Simulation summary

orthorhombic Cr2 Mn1 O8 Ta1 (Cmmm) / r2SCAN+U / largest spin moment within a sphere 2.55 μB
TlCaFeBr5 (C2/c) / r2SCAN+U+rVV10 / largest spin moment within a sphere 3.56 μB
monoclinic Li1 Na3 Pa2 Te6 (C2/m) / r2SCAN+rVV10 / largest spin moment within a sphere 1.06 μB
ScHf2Co4Ge4 (Immm) / DFT (r2SCAN) / largest spin moment within a sphere 0.95 μB / best other order less best altermagnet -0.5 meV per magnetic atom
tetragonal Al2 Fe1 Ni1 Pt2 Ti2 (P-4m2) / DFT (r2SCAN) / largest spin moment within a sphere 2.14 μB
rhombohedral F6 Ni1 Rb2 Tl1 (R-3) / r2SCAN+U / largest spin moment within a sphere 1.70 μB
FeRhSb4 (P-1) / DFT (r2SCAN) / largest spin moment within a sphere 1.90 μB
InIrO4 (I41md) / DFT (r2SCAN) / largest spin moment within a sphere 0.60 μB / mean spin splitting in the top 1 eV of filled states 0.073 eV / mean spin splitting in the bottom 1 eV of empty states 0.060 eV / largest spin polarisation of a current 35 % / best other order less best altermagnet 28 meV per magnetic atom